According to r2SCAN+rVV10, Zr6Al6C9Sb2 in R-3m has a unit-cell volume (hexagonal axes, 69 atoms) of 978.4 Å³ and a volume per atom of 14.18 Å³.
At the SevenNet-0 (machine-learned potential) level, In5AlAs6 in R3 shows a conventional cell volume (hexagonal axes, Z = 3) of 1027 Å³.
According to DFT-r2SCAN, V2Cu in Immm has a volume of the unit cell (Z = 2) of 79.08 Å³.
At the DFT-PBEsol level, Hf3Co3Ni3In2Ga in Imm2 shows a unit cell volume of 343.0 Å³, a number of formula units Z of 2 and a volume per atom of 14.29 Å³.
According to PBEsol0, Al7As4Sb3 in R3 has a unit cell volume (hexagonal axes, 42 atoms) of 1046 Å³.
At the r2SCAN+SOC level, BaZn2AlGe in I4mm shows a unit cell volume of 219.9 Å³, a number of atoms in the cell of 10 and a volume per atom of 21.99 Å³.
According to DFT-r2SCAN, BiGeTe3 in R-3 has a unit cell volume (hexagonal axes, Z = 6) of 1074 Å³.
At the DFT-r2SCAN level, CdIn2SnAs4 in I-42m shows a unit-cell volume (16 atoms) of 455.0 Å³ and a volume per atom of 28.44 Å³.